crystal  symmetry  system  functional  remark  result
monoclinic YPdGe2  C2/m, no. 12  Au atom occupying a Pd lattice site (Au_Pd), 1 of 8 replaced  r²SCAN  doubtful: the cells may differ in a second way, such as a distortion that only some of them made, so their differences needn't come from the stated change  average DOS within approximately ±0.4 eV of the Fermi level 0.309 states/eV per atom
monoclinic La2AlSn2  C2/m, no. 12  -  r²SCAN  -  Sn 5s orbital occupancy per atom 1.3; tin 5s band centre (filled states only, Fermi level at zero) -7.57 eV; Sn 5p orbital occupancy per atom 2.8; tin 5p band centre (filled states only, Fermi level at zero) -2.30 eV
monoclinic Ta3O6N  Cm, no. 8  -  r²SCAN  -  electron DOS mass mde 1.1 m_e; effective DOS Nc (T = 300 K) 3e+19 per cm³; CB1–CB2 separation 0.29 eV; hole effective mass mh* 3.4 m_e; density-of-states mass md* for holes 4.9 m_e; Nv at room temperature 2.7e+20 per cm³
tetragonal SrCaTeSe  P4/nmm, no. 129  -  r2SCAN+rVV10  -  magnetic moment 0.00 μB per atom
hexagonal NaCaP  P-62m, no. 189  -  r²SCAN  -  calculated smallest valence-to-conduction band separation at the same k-point 1.75 eV
monoclinic YGeF7  P21/c, no. 14  T/K = 300  r²SCAN  -  lattice contribution to the thermal conductivity along a within one grain of size 100 nm 2.4 W/m·K; κL along b in a single 100 nm grain 2.5 W/m·K; intragranular κ_lat along the c axis (grain size 100 nm) 2.5 W/m·K
tetragonal Mg8ZnBe7Te16  I-4, no. 82  -  HSEsol  -  magnetic moment 0.00 μB per atom
orthorhombic Ca2CoPdO5  Cmc21, no. 36  -  r2SCAN+U  -  magnetic moment 0.00 μB per atom
orthorhombic Fe5RhPt4  Pmmm, no. 47  -  r2SCAN+SOC  -  magnetocrystalline anisotropy constant 0.38 MJ/m³; magnetic anisotropy ΔE 0.065 meV per magnetic atom
Be_Ga substitutional defect at the HfN(111)/GaN(0001) heterointerface  -  0.71 x 10^14 cm^-2  r²SCAN  another sort of site lies lower; an idealized interface; this method failed its lab check on Si and Ge  ΔΦBn (doped − undoped) 0.18 eV
P6/mmm YGa2(10-11) on P42/mnm SnO2(100)  -  -  r2SCAN+rVV10 with HSE06 band edges  this method failed a lab check: a barrier's change between two metals on one substrate  barrier height ΦBn -0.50 eV; barrier height ΦBp 3.35 eV
triclinic SrY2Si3O10  P-1, no. 2  holes  HSE06+SOC  The holes are so heavy that they may hop rather than move in bands, which the calculation assumes  maximum PF/τ at room temperature 5.8 ×10¹⁰ W/(m K² s); maximum PF/τ at 600 K 7.1 ×10¹⁰ W/(m K² s); maximum PF/τ at 900 K 7.9 ×10¹⁰ W/(m K² s)